Simulation summary

formula & space group & system & method & remark & result \\
\hline
CdSbP & C2, monoclinic & substitutional C on the P site (CP) & r2SCAN+rVV10 with HSE06 band edges & - & transition level above valence band (0/-1) 0.01 eV; transition level below conduction band (0/-1) 0.71 eV \\
SrCuScTe2S & Cmcm, orthorhombic & holes & HSE06 + spin-orbit coupling & - & Seebeck coefficient at 600 K (doping 1e+18 per cm³) 519 μV/K; Seebeck coefficient at 600 K (doping 1e+19 per cm³) 326 μV/K; Seebeck coefficient at 600 K (doping 1e+20 per cm³) 167 μV/K; Seebeck coefficient at 600 K (doping 1e+21 per cm³) 49 μV/K \\
MgZnMnF6 & P-31c & (10-11) surface, ending in F over Zn and F, from the bulk band edges & HSE06 hybrid DFT & - & surface ionization energy 7.64 eV \\
BaPtOsO6 & P312, trigonal & - & r2SCAN meta-GGA & - & nearest neighbours (Os–O) 1.93 Å; nearest neighbours (Pt–O) 2.00 Å; nearest neighbours (Ba–O) 2.68 Å \\
Fe2Ir & C2/m & (100) surface, 4.2 Å film & PBEsol+DMFT & - & largest lasting moment of a d shell in the paramagnet 2.731 μB; largest instantaneous moment of a d shell 2.902 μB \\
strontium gallate & P21/c, monoclinic & substitutional Mn on the Ga site (MnGa), site 4e at 0.22 0.56 0.37 & r2SCAN with HSE06 band edges & further charges may be stable & zero phonon line (hole capture at charge 0) 2.55 eV; relaxation energy (hole capture at charge 0) 1.24 eV; mean phonon energy (hole capture at charge 0) 68 meV; lower bound on the Huang Rhys factor (hole capture at charge 0) 18.4; classical barrier to nonradiative capture (hole capture at charge 0) 0.35 eV; emission peak if radiative (hole capture at charge 0) 1.31 eV \\
NiRhIO6 & P-31c, trigonal & - & r2SCAN meta-GGA & - & mean electron mass 1.90 electron masses \\
2H-silver indium oxide & - & - & r2SCAN meta-GGA & - & energy above hull 0.0 meV/atom; cohesive energy 3.98 eV/atom; density 7.17 g/cm³ \\